First-principles data

Al5InLa5 (No. 187) / r²SCAN / energy above the ground-state hull 0.0 meV/atom / atomization energy per atom 4.16 eV per atom / density of states at the Fermi level 0.68 per eV per atom / Sommerfeld constant without mass enhancement 17.7 mJ/(mol K²) / density ρ 5.36 g/cm³